First-principles data

[DFT (PBEsol)] Si₂GeGa [No. 8]: unit cell volume = 150.0 Å³, number of formula units Z = 2